Simulation summary

According to r²SCAN+rVV10, AcMg2Bi2 in P-3m1 has a plasma frequency along a of 4.34 eV, a plasma frequency along b of 4.34 eV, a plasma frequency along c of 1.29 eV and a highest plasma frequency of any direction of 4.34 eV.
According to r²SCAN+rVV10, SnAg₂ in P3̄m1 has a plasma frequency along a of 8.35 eV, a plasma frequency along b of 8.35 eV, a plasma frequency along c of 7.25 eV and a highest plasma frequency of any direction of 8.35 eV.